Simulation summary

Ti2AlN3 (#123); r2SCAN; net magnetic moment: 0.00 μB per formula unit
CoLi2P4O12 (#15); r²SCAN+U; net magnetic moment: 3.00 μB per formula unit
Pt3Te2 (#166); vdW-DF-cx; net magnetic moment: 0.00 μB per formula unit
Ta3Nb2B6 (Amm2); PBE; net magnetic moment: 0.00 μB per formula unit
CoTiGe (#189); PBEsol; net magnetic moment: 0.15 μB per formula unit
FeLa3O7 (#63); r2SCAN; net magnetic moment: 3.00 μB per formula unit
SnEuLi (#62); r2SCAN; net magnetic moment: 0.00 μB per formula unit
Ta4Zr3Ca2C8 (#164); r2SCAN; net magnetic moment: 0.00 μB per formula unit
VBi2AgO6 (#8); r2SCAN; net magnetic moment: 0.00 μB per formula unit
Mg3SmLi4 (#63); r2SCAN (remark: 4f moments left out); net magnetic moment: 0.00 μB per formula unit
AlInSe3 (#169); r2SCAN; net magnetic moment: 0.00 μB per formula unit
CrCdF5 (#15); PBE+U; net magnetic moment: 0.00 μB per formula unit
CrLiAsCl (#156); PBE (remark: another spin order may be lower); net magnetic moment: 3.0 μB per formula unit
Zr5Fe4Ir (P4/mmm); r2SCAN; net magnetic moment: 3.2 μB per formula unit
WSi2O7 (#131); r²SCAN+rVV10; net magnetic moment: 0.00 μB per formula unit
Cr2Co5Ge5 (Cmcm); PBE (remark: another spin order may be lower); net magnetic moment: 1.01 μB per formula unit
AlCuCo (#216); LDA; net magnetic moment: 0.50 μB per formula unit
Ni4Fe (#87); PBEsol; net magnetic moment: 5.09 μB per formula unit
Ga2TiZr2 (#127); HISS (remark: other calculations of this phase find no net moment); net magnetic moment: 2.44 μB per formula unit
MoNbV2Te8 (#25); r²SCAN+rVV10 (remark: doubtful: the cells may be in different spin or electronic states, so their differences needn't come from the stated change); net magnetic moment: 2.67 μB per formula unit
NbTaRaSe4 (#57); HSE06; net magnetic moment: 0.00 μB per formula unit
TiNiO3 (#62); r2SCAN (remark: another spin order may be lower); net magnetic moment: 2.0 μB per formula unit
Sn2La5Si2 (#64); r2SCAN; net magnetic moment: 1.04 μB per formula unit
TiMnGa (P63/mmc); PBE; net magnetic moment: 1.91 μB per formula unit